We ran r²SCAN on BaNi2In3 in Cmcm, no. 63 and found that its worst-axis resistivity scaling figure of merit ρ0 × λ is 24.5 ×10⁻¹⁶ Ω m².